DFT results

## K2Zr(C2O4)3·2H2O in #15
r²SCAN+SOC results
hole-band spin splitting: 0.00 meV
spin-splitting coefficient α_VB: 0.00 eV Å
conduction-band spin splitting: 0.00 meV
k-linear conduction-band spin-splitting coefficient: 0.00 eV Å

## RbAgH2Cl4 in I222
r²SCAN+SOC results
hole-band spin splitting: 0.00 meV
spin-splitting coefficient α_VB: 0.07 eV Å
conduction-band spin splitting: 0.00 meV

## potassium strontium actinium telluride KSr2AcTe4 in #10
r²SCAN+SOC results
hole-band spin splitting: 0.00 meV
spin-splitting coefficient α_VB: 0.00 eV Å
conduction-band spin splitting: 0.00 meV
k-linear conduction-band spin-splitting coefficient: 0.00 eV Å

## barium silver scandium sulfide BaAgScS3 in #62
r²SCAN+SOC results
hole-band spin splitting: 0.00 meV
spin-splitting coefficient α_VB: 0.00 eV Å
conduction-band spin splitting: 0.00 meV
k-linear conduction-band spin-splitting coefficient: 0.00 eV Å

## RbPbAsCl6 in #149
r²SCAN+SOC results
hole-band spin splitting: 0.00 meV
conduction-band spin splitting: 0.00 meV
k-linear conduction-band spin-splitting coefficient: 0.06 eV Å

## Cs5CuPoO2 in P4/mmm
r²SCAN+SOC results
hole-band spin splitting: 0.00 meV
spin-splitting coefficient α_VB: 0.00 eV Å
conduction-band spin splitting: 0.00 meV
k-linear conduction-band spin-splitting coefficient: 0.00 eV Å

## Pb2HgCl4 in C2/m
r²SCAN+SOC results
hole-band spin splitting: 0.00 meV
spin-splitting coefficient α_VB: 0.00 eV Å
conduction-band spin splitting: 0.00 meV
k-linear conduction-band spin-splitting coefficient: 0.00 eV Å

## RaGe6N8 in #44
r²SCAN+SOC results
hole-band spin splitting: 3 meV
spin-splitting coefficient α_VB: 0.06 eV Å
conduction-band spin splitting: 9 meV

## yttrium gold sulfide YAuS2 in #194
r²SCAN+SOC results
hole-band spin splitting: 0.00 meV
spin-splitting coefficient α_VB: 0.00 eV Å
conduction-band spin splitting: 0.00 meV
k-linear conduction-band spin-splitting coefficient: 0.00 eV Å

## CsAgSiO3 in #12
r²SCAN+SOC results
hole-band spin splitting: 0.00 meV
spin-splitting coefficient α_VB: 0.00 eV Å
conduction-band spin splitting: 0.00 meV
k-linear conduction-band spin-splitting coefficient: 0.00 eV Å

## RaGaH5 in P21
r²SCAN+SOC results
hole-band spin splitting: 1 meV
conduction-band spin splitting: 21 meV

## BaAu2SnTe4 in I222
r²SCAN+SOC results
hole-band spin splitting: 23 meV
spin-splitting coefficient α_VB: 0.54 eV Å
conduction-band spin splitting: 7 meV
k-linear conduction-band spin-splitting coefficient: 0.36 eV Å